Computed values

Task: estimate the hybrid DFT (HSE06) result for ZrCoNiCu (space group Pmmm).
Answer: unit cell volume 51.99 Å³ and number of formula units Z 1

Task: estimate the PET-OMat-S (machine-learned potential) result for Sr$_3$MgFe$_2$O$_6$ (space group P4/mmm).
Answer: unit cell volume 171.7 Å³ and number of atoms in the cell 12

Q: What does rVV10 give for WAl4 (space group Cm)?
A: The unit cell volume (30 atoms) is 488.1 Å³.

Task: estimate the optB86b-vdW result for palladium diselenide (space group C2/c).
Answer: unit cell volume 242.9 Å³ and number of formula units Z 4

Task: estimate the PET-OMat-S+D3(BJ) (machine-learned potential) result for wurtzite zinc(II) selenide.
Answer: unit cell volume 90.74 Å³, number of atoms in the cell 4 and volume per atom 22.68 Å³

Task: estimate the DFT-PBEsol result for NbV$_3$Cr$_2$Co$_2$ (space group I4mm).
Answer: unit cell volume 197.2 Å³ and number of formula units Z 2

Q: What does DFT-PBEsol give for FeCo$_2$Ni (space group P4mm)?
A: The unit cell volume (Z = 1) is 42.36 Å³.

Q: What does DFT (r2SCAN) give for Ti$_{18}$Al$_5$Sn$_7$N$_9$ (space group P1)?
A: The unit cell volume (Z = 1) is 560.4 Å³.

Task: estimate the HISS result for CaRhN (space group P4$_2$/mmc).
Answer: unit cell volume 97.28 Å³ and number of formula units Z 2

Task: estimate the HSE12 result for Ba$_5$SrLa$_2$Zn$_8$ (space group I4/mmm).
Answer: unit cell volume 1031 Å³ and number of atoms in the cell 32

Q: What does rVV10 give for carbon dioxide (space group Pbcn)?
A: The unit cell volume is 170.9 Å³, the number of formula units Z is 4 and the volume per atom is 14.24 Å³.

Q: What does DFT (r2SCAN) give for Cs$_2$PtC$_2$ (space group P$\bar{3}$m1)?
A: The unit cell volume is 146.8 Å³, the number of atoms in the cell is 5 and the volume per atom is 29.36 Å³.

Task: estimate the DFT (r2SCAN) result for Al2GaInO6 (space group R-3, no. 148).
Answer: unit cell volume (hexagonal axes, 30 atoms) 315.0 Å³

Task: estimate the DFT-PBEsol result for Zr3CuN (space group Cmcm).
Answer: unit cell volume 322.2 Å³ and number of atoms in the cell 20

Q: What does r2SCAN+rVV10 give for CuPd3O4 (space group Pnnm)?
A: The unit cell volume is 190.9 Å³ and the number of atoms in the cell is 16.

Q: What does DFT (r2SCAN) give for UReB$_3$ (space group P6$_3$/mmc)?
A: The unit cell volume is 113.4 Å³ and the number of atoms in the cell is 10.